## Sc6SnAs2S3 in C2/m
r2SCAN meta-GGA results
main component V_zz of the EFG tensor at Sn: 8.33 ×10²¹ V/m²
Sn quadrupolar asymmetry parameter η_Q: 0.48
main component V_zz of the EFG tensor at As: 0.75 ×10²¹ V/m²
As quadrupolar asymmetry parameter η_Q: 0.63
magnitude of the As quadrupole coupling constant: 5.62 MHz
highest ν_NQR(As): 2.99 MHz

## triclinic SrTi₂F₁₁ in P1̄
r2SCAN meta-GGA results
main component V_zz of the EFG tensor at Sr: 2.92 ×10²¹ V/m²
Sr quadrupolar asymmetry parameter η_Q: 0.85
magnitude of the Sr quadrupole coupling constant: 21.5 MHz
highest ν_NQR(Sr): 3.37 MHz

## TlPaCl5 in C2/c
r²SCAN+rVV10 results
main component V_zz of the EFG tensor at Tl: -6.30 ×10²¹ V/m²
Tl quadrupolar asymmetry parameter η_Q: 0.48

## hexagonal ErCo₃B₂ in P6/mmm
r2SCAN meta-GGA results
main component V_zz of the EFG tensor at Co: 4.47 ×10²¹ V/m²
Co quadrupolar asymmetry parameter η_Q: 0.56
magnitude of the Co quadrupole coupling constant: 45.4 MHz
highest ν_NQR(Co): 9.41 MHz
main component V_zz of the EFG tensor at B: -0.25 ×10²¹ V/m²
B quadrupolar asymmetry parameter η_Q: 0.04